Crystal & Space group & Theory & Result \\
\hline
HgBe2S3 & Cmc21, orthorhombic & HSE06 hybrid DFT & volume of the unit cell (Z = 4) 415.9 Å³ \\
Na3TlTe3 & Pm-3m & MACE-MPA-0 (machine-learned potential) & unit cell volume (7 atoms) 255.8 Å³; volume per atom 36.55 Å³ \\
SrAl2S4 & Cccm & r²SCAN+rVV10 & unit cell volume 650.7 Å³; number of atoms in the cell 28 \\
LaCuOS & P4/nmm & r2SCAN meta-GGA & volume of the unit cell (8 atoms) 135.2 Å³ \\
NaLiLu2O4 & I-4m2, tetragonal & AM05 & unit cell volume 196.7 Å³; number of atoms in the cell 16 \\
Ga5SbAs4 & I-4m2 & PET-MAD-S 1.6 (machine-learned potential) & unit cell volume 479.6 Å³; number of atoms in the cell 20 \\
Y4O & Pm-3m, cubic & GGA-PBEsol & volume of the unit cell (Z = 1) 116.2 Å³ \\
GaAl3N3P & Amm2, orthorhombic & GGA-PBEsol & unit cell volume 204.0 Å³; number of atoms in the cell 16; volume per atom 12.75 Å³ \\
Mg3Fe2O4(OH)4 & P-3m1, trigonal & r²SCAN+rVV10 & unit cell volume 166.8 Å³; number of formula units Z 1 \\
PdCoNiAuIn6 & Pm, monoclinic & r2SCAN meta-GGA & cell volume 193.1 Å³; number of formula units Z 1 \\
Ca2Ni9O13 & C2/m & PBE+U & volume of the conventional unit cell (Z = 2) 485.3 Å³; volume per atom 10.11 Å³ \\
As2FeGaO6 & R3 & MACE-MPA-0 (machine-learned potential) & cell volume (hexagonal axes) 408.7 Å³; number of atoms in the cell 30 \\
InAl2BP4 & Amm2, orthorhombic & GFN1-xTB (tight binding) & conventional cell volume 322.8 Å³; number of atoms in the cell 16 \\
BaLaScO4 & I4mm, tetragonal & SevenNet-0+D3(BJ) (machine-learned potential) & cell volume V (Z = 2) 214.9 Å³ \\
CdMgSSe & R3m, rhombohedral & GGA-PBEsol & cell volume V (hexagonal axes) 608.4 Å³; number of formula units Z 6 \\
SrCaNBr & R-3m, rhombohedral & revTPSS & cell volume V (hexagonal axes, 24 atoms) 540.7 Å³; volume per atom 22.53 Å³ \\